{"formula": "Se2Te", "sg": "C2, No. 5", "xc": "r²SCAN+D3(BJ)", "remark": "doubtful: it relaxed to a cell whose proportions differ from the given one's by over 8%", "conventional cell volume (Z = 2) [Å³]": 174.0}
{"formula": "LaNiRuSn2", "sg": "I-4m2, No. 119", "xc": "r²SCAN+rVV10", "conventional cell volume [Å³]": 213.1, "number of formula units Z": 2, "volume per atom [Å³]": 21.31}
{"formula": "GeSiO4", "sg": "F222, No. 22", "xc": "rigid-ion Morse (force field)", "conventional cell volume [Å³]": 737.7, "number of formula units Z": 8}
{"formula": "zinc blende SnC", "xc": "MACE-MPA-0 (machine-learned potential)", "conventional cell volume (Z = 4) [Å³]": 128.5}
{"formula": "Na4CuO4", "sg": "Cmcm", "xc": "DFT-r2SCAN", "conventional cell volume [Å³]": 495.4, "number of formula units Z": 4, "volume per atom [Å³]": 13.76}
{"formula": "KCdPO4", "sg": "I-4, No. 82", "xc": "DFT-r2SCAN", "conventional cell volume (Z = 2) [Å³]": 222.6}
{"formula": "CuGaAlF7", "sg": "Imma, No. 74", "xc": "r²SCAN+D4", "conventional cell volume (40 atoms) [Å³]": 493.2, "volume per atom [Å³]": 12.33}
{"formula": "AlVO4", "sg": "Cmcm", "xc": "r²SCAN+rVV10", "conventional cell volume [Å³]": 255.1, "number of atoms in the cell": 24, "volume per atom [Å³]": 10.63}
{"formula": "Ba3Hf3Al2C2", "sg": "P-4m2, No. 115", "xc": "DFT-PBE", "conventional cell volume (Z = 1) [Å³]": 247.7, "volume per atom [Å³]": 24.77}
{"formula": "K2HgTiTe4", "sg": "I-42m", "xc": "r²SCAN+rVV10", "conventional cell volume (16 atoms) [Å³]": 523.2, "volume per atom [Å³]": 32.70}
{"formula": "K5Na3O4", "sg": "P-43m", "xc": "PET-OMAD-S (machine-learned potential)", "conventional cell volume [Å³]": 225.5, "number of atoms in the cell": 12}
{"formula": "Pt3GaGe5", "sg": "Imm2, No. 44", "xc": "DFT-r2SCAN", "conventional cell volume [Å³]": 322.6, "number of formula units Z": 2, "volume per atom [Å³]": 17.92}
{"formula": "FeAlMoO6", "sg": "Immm", "xc": "DFT-PBE", "conventional cell volume [Å³]": 1020, "number of formula units Z": 4, "volume per atom [Å³]": 28.34}
{"formula": "Co3Pd", "sg": "P63/mmc", "xc": "DFT-r2SCAN", "conventional cell volume [Å³]": 95.22, "number of atoms in the cell": 8}
{"formula": "Ca3NiSn3", "sg": "C2/m", "xc": "DFT-r2SCAN", "conventional cell volume [Å³]": 732.8, "number of formula units Z": 4, "volume per atom [Å³]": 26.17}
{"formula": "Hg3SiO2F6", "sg": "P-3m1, No. 164", "xc": "r²SCAN+D4", "conventional cell volume [Å³]": 194.2, "number of atoms in the cell": 12, "volume per atom [Å³]": 16.18}
{"formula": "NaCl", "xc": "PET-OMat-S (machine-learned potential)", "conventional cell volume (Z = 4) [Å³]": 184.7, "volume per atom [Å³]": 23.09}
{"formula": "V2CIn", "sg": "P63/mmc, No. 194", "xc": "mBEEF", "conventional cell volume [Å³]": 105.3, "number of formula units Z": 2}
{"formula": "Ir2ZnGe", "sg": "P4/mmm", "xc": "r²SCAN+SOC", "conventional cell volume [Å³]": 55.46, "number of atoms in the cell": 4, "volume per atom [Å³]": 13.86}
{"formula": "Ga3S7", "sg": "Cm, No. 8", "xc": "r²SCAN+rVV10", "conventional cell volume [Å³]": 3696, "number of formula units Z": 16}
{"formula": "MoP", "sg": "P-6m2", "xc": "PBE+D2", "conventional cell volume (2 atoms) [Å³]": 28.75}
{"formula": "B2 WMo", "sg": "Pm-3m", "xc": "optB88-vdW", "conventional cell volume [Å³]": 31.84, "number of atoms in the cell": 2}
{"formula": "2H-AlP", "xc": "PBE+D3(BJ)", "conventional cell volume (Z = 2) [Å³]": 81.26}
{"formula": "AlB4P5", "sg": "R3m, No. 160", "xc": "DFT-PBEsol", "conventional cell volume (hexagonal axes) [Å³]": 390.5, "number of formula units Z": 3, "volume per atom [Å³]": 13.02}